| Compound | Symmetry | Case | Method | Remark | Result | observed |
|---|---|---|---|---|---|---|
| strontium iodide | Pnma | - | hybrid DFT (HSE06) | - | ε_inf 3.54; index of refraction 1.88; birefringence 0.030; below-gap reflectance 0.094; electronic polarizability α_e 13.9 Å³ per formula unit | SrI2 (Pbca): refractive index 2.05 (at 435 nm, Eu-doped) |
| Ba2HTeO6 | P1 | - | hybrid DFT (HSE06) | - | theoretical E_g^dir 2.51 eV; theoretical E_g (with SOC) 2.42 eV | - |
| cadmium titanate | Pmc2_1 | - | rSCAN | doubtful: it includes the strain energy of another functional's geometry | energy relative to the Pna21 phase 0.11 meV/atom | - |
| Au2Bi2Sb | R-3m | - | r2SCAN+rVV10 | - | elastic modulus c11 109 GPa; elastic modulus c12 59.8 GPa; elastic modulus c13 77.0 GPa; elastic modulus c33 86.0 GPa; elastic modulus c44 42.2 GPa; elastic modulus c14 -28.4 GPa | - |
| Ca3Ag4Si4 | Immm | - | DFT (r2SCAN) | - | elastic modulus c11 80.2 GPa; elastic modulus c12 38.0 GPa; elastic modulus c13 54.2 GPa; elastic modulus c22 132 GPa; elastic modulus c23 66.6 GPa; elastic modulus c33 119 GPa | - |
| In4Ni4BiSb3 | P-43m | - | DFT (r2SCAN) | - | lattice parameter along the a axis 6.262 angstrom; density ρ 8.578 g/cm³; mean distance to the closest neighbouring atom 2.689 angstrom | - |
| tetragonal CsAuBr3 perovskite | I4/mmm | hole transport | HSE06 + SOC | - | (PF/τ)_max (300 K) 14 ×10¹⁰ W/(m K² s); (PF/τ)_max (600 K) 37 ×10¹⁰ W/(m K² s); (PF/τ)_max (900 K) 61 ×10¹⁰ W/(m K² s) | - |
| Hf2TiNb3O9N3 | P21 | (311) surface | DFT (r2SCAN) | - | specific surface energy 1.35 J/m² | - |
| CuV(PO4)2 | P2_1/m | - | DFT (r2SCAN) | without LO-TO splitting | ω_max(Γ) 1212 cm^-1 | - |
| In2TeS5 | P1 | - | r2SCAN and r2SCAN+rVV10 | - | largest ω_LO among the polar modes 380 cm^-1 | - |
| Sr2CaAl2As4 | C2/m | - | r2SCAN+rVV10 shifted to the HSE06 gap | - | theoretical absorption onset energy minus bandgap 0.55 eV; lowest photon energy with direct absorption coefficient α_dir ≥ 10 μm⁻¹ 2.26 eV; direct contribution to the absorption coefficient at 589 nm 3.3 per μm; η_max of an ideal 0.5 μm thick solar cell (direct transitions only) 16.4 % | - |
| NaIn5Se8 | P-42m | - | r2SCAN+rVV10 | - | convex hull distance ΔE_hull 26 meV/atom; atomisation energy per atom 3.32 eV/atom; density ρ 4.88 g/cm³ | - |
| VFeCoRu | Pmmm | - | DFT (r2SCAN) | - | plasma frequency 4.62 eV; RMS Fermi velocity 4.11 ×10⁵ m/s; ρ_0 × λ 10.2 ×10⁻¹⁶ Ω m²; minimum plasma frequency 3.66 eV; Drude plasma energy (maximum over directions) 5.18 eV; resistivity × MFP along the best axis 8.55 ×10⁻¹⁶ Ω m² | - |
| cadmium metaniobate | Pbcn | - | DFT (r2SCAN) | - | density ρ 5.84 g/cm³; energy relative to the most stable decomposition products -46 meV/atom; atomisation energy per atom 6.05 eV/atom | density 5.93 g/cm³ (single crystal, 290 K) |
| tungsten triselenide | Im-3 | -3% biaxial strain in the (001) plane | DFT (r2SCAN) | - | elastic strain energy 26.94 meV/atom; ⟨σ_∥⟩ (tension positive) -7.087 GPa | - |
| CuMgInTe3 | Cm | - | r2SCAN+rVV10 | - | density ρ 5.22 g/cm³; energy relative to the most stable decomposition products 27 meV/atom; atomisation energy per atom 3.22 eV/atom | - |
| CaAl2Sb2 | R-3m | - | DFT (LDA) | - | N(E) within ~0.2 eV of E_F 0.050 states/eV per atom | - |
| yttrium hexaboride | Pm-3m | Ru_Y, 1 in 8 | DFT (r2SCAN) | - | substitution energy E_sub 4.98 eV | - |
| CsDySiS4 | P2_12_12_1 | - | DFT (r2SCAN) | - | n_a 2.161; refractive index for polarisation parallel to the b-axis 2.120; index of refraction for c-polarized light 1.953 | - |
| Na(NH3)2NH2 | C222_1 | - | r2SCAN+rVV10 shifted to the HSE06 gap | - | long-wavelength index of refraction 1.57; ε_inf 2.46; refractive index n (λ = 589 nm) 1.59; long-wavelength refractive-index anisotropy 0.084; birefringence (λ = 589 nm) 0.101; reciprocal dispersive power 37 | - |
| YCrGe3 | P6_3/mmc | - | DFT (r2SCAN) | - | formation energy from the elements -0.38 eV/atom | - |
| Ti3O | Cmmm | - | DFT (r2SCAN) | - | theoretical band gap 0.00 eV | - |
| Ba2ScTaS6 | P2_1/c | hole transport | r2SCAN + SOC | The undoped crystal's own electrons and holes change the coefficient by 10 μV/K or more up to 10¹⁹ per cm³ at 900 K, and the second set's often at heavier doping and lower temperature too. Those values, of which some even have their sign reversed, hang on the gap, and on giving electrons and holes the same relaxation time. r2SCAN usually makes a gap too narrow. HSE06 gives these bands a gap of 1.47 eV | (PF/τ)_max (300 K) 21 ×10¹⁰ W/(m K² s); (PF/τ)_max (600 K) 45 ×10¹⁰ W/(m K² s); (PF/τ)_max (900 K) 56 ×10¹⁰ W/(m K² s) | - |
| PbRu2O6 | P-31m | on the lattice of PbMn2O6 | DFT (r2SCAN) | - | mean distance to the closest neighbouring atom 1.955 angstrom; average distance from the Ru site to its 6 nearest neighbors 1.934 angstrom | - |
| a-AlO (atomic ratio Al:O = 40:60) | - | vanadium atom occupying an Al site, mean over sites | hybrid DFT (HSE06) | this method failed its lab check; a learned potential made the glass | (+2/+1) level relative to the valence band maximum 0.93 eV; (+2/+1) level's depth below the conduction band minimum 4.53 eV; (+1/0) level relative to the valence band maximum 2.42 eV; (+1/0) level's depth below the conduction band minimum 3.04 eV; (0/−1) level relative to the valence band maximum 4.70 eV; (0/−1) level's depth below the conduction band minimum 0.76 eV | - |
| Cu3VTe2Se2 | Cmm2 | - | DFT (r2SCAN) | - | largest ω_LO among the polar modes 342 cm^-1 | - |
| BaMnFe4O8 | P31c | - | r2SCAN+U | - | bulk elastic modulus 140 GPa | - |
| chalcopyrite MgSnAs2 | I-42d | - | r2SCAN, from the elastic constants | - | polycrystalline longitudinal sound velocity 4.44 km s⁻¹; S-wave velocity V_S of the polycrystalline aggregate 2.38 km s⁻¹; elastic Debye temperature 259 K | - |
| CdGaTe2I | Cm | - | r2SCAN+rVV10 | - | V/N 34.3 Å³/atom | - |
| epsilon carbide (Fe3C) | - | - | DFT (r2SCAN) | - | reflectivity at 450 nm 53 %; reflectivity at 550 nm 53 %; reflectivity at 633 nm 54 %; reflectivity at 650 nm 53 % | - |
| Y3Pt4Al2 | C2/m | - | DFT (r2SCAN) | - | Y 4d orbital occupancy per atom 1.9; Y 4d-band center vs. E_F (occupied states) -2.75 eV; Pt 5d orbital occupancy per atom 9.0; Pt 5d-band center vs. E_F (occupied states) -3.77 eV; Al 3p orbital occupancy per atom 2.3; Al 3p-band center vs. E_F (occupied states) -3.37 eV | - |
| Gd7Ti8O26 | P1 | - | hybrid DFT (HSE06) | - | highest Gd on-site moment magnitude within atom-centered spheres 6.85 Bohr magnetons; highest Ti on-site moment magnitude within atom-centered spheres 0.60 Bohr magnetons | - |